Simulation summary

Rh1 Ta1 Zn2 [Cmm2]
functional: HSE12
unit-cell volume (Z = 2): 120.0 Å³
volume per atom: 15.00 Å³

Cd1 Ge2 Na2 S6 [Cc]
functional: optB86b-vdW
unit-cell volume: 1057 Å³
number of formula units Z: 4

Cs2SnPCl [P-6m2]
functional: PET-OMat-S (machine-learned potential)
unit-cell volume (Z = 1): 215.7 Å³

BaMg6Ge2 [P4/mmm]
functional: r2SCAN
unit-cell volume: 215.5 Å³
number of atoms in the cell: 9

As1 H1 O3 [P-1]
functional: r²SCAN+rVV10
unit-cell volume (Z = 2): 92.40 Å³

O3 Sn2 [C2/m]
functional: r²SCAN+D3(BJ)
unit-cell volume (20 atoms): 315.3 Å³

Al5 Pt3 Sr2 [Ibam]
functional: r2SCAN
unit-cell volume (Z = 4): 793.6 Å³

As7 Ga5 In2 [R3m]
functional: PBE
unit-cell volume (hexagonal axes, 42 atoms): 1068 Å³

Ru3P4 [P21/m]
functional: r²SCAN+rVV10
unit-cell volume (14 atoms): 200.5 Å³
volume per atom: 14.32 Å³

Cd1 Mg1 O2 [Pmmn]
functional: PBEsol
unit-cell volume: 90.30 Å³
number of formula units Z: 2

Mn3 O9 Pr2 Sr1 [C2/c]
functional: PBE+U
unit-cell volume (60 atoms): 720.6 Å³
volume per atom: 12.01 Å³

NaBi [I41/amd]
functional: r2SCAN
unit-cell volume (8 atoms): 232.5 Å³
volume per atom: 29.06 Å³

Mg2 O9 Sc2 Sn2 [P-3c1]
functional: r2SCAN
unit-cell volume: 344.4 Å³
number of formula units Z: 2

zinc-blende AlN
functional: vdW-DF-C09
unit-cell volume (8 atoms): 85.00 Å³

titanite (CaTiSiO5) [C2/c]
functional: rigid-ion Morse (force field)
unit-cell volume: 374.0 Å³
number of atoms in the cell: 32

Nb5W2 [R-3m]
functional: PET-OMAD-S (machine-learned potential)
unit-cell volume (hexagonal axes, Z = 3): 356.3 Å³

Pd1 V2 [Fmmm]
functional: r2SCAN
unit-cell volume (12 atoms): 164.9 Å³

LaFeO3 [Imma]
functional: PBEsol
remark: doubtful
unit-cell volume (20 atoms): 222.6 Å³

Au1 In1 Mg1 Pd1 [P4/nmm]
functional: PBE
unit-cell volume: 144.7 Å³
number of atoms in the cell: 8

BaFe2TiO6 [Cm]
functional: r²SCAN+U
unit-cell volume (100 atoms): 1242 Å³
volume per atom: 12.42 Å³

Cr1 Ge1 O4 [I41/a]
functional: r²SCAN+U
unit-cell volume (48 atoms): 450.7 Å³

K1 La1 Te2 [R-3m]
functional: r2SCAN
unit-cell volume (hexagonal axes): 471.5 Å³
number of formula units Z: 3

Co1 F8 Mg3 [Cmmm]
functional: MACE-MPA-0 (machine-learned potential)
unit-cell volume: 279.5 Å³
number of atoms in the cell: 24
volume per atom: 11.65 Å³

Cu8 Ir1 O40 Ti15 [P1]
functional: HSE06
unit-cell volume (64 atoms): 677.8 Å³
volume per atom: 10.59 Å³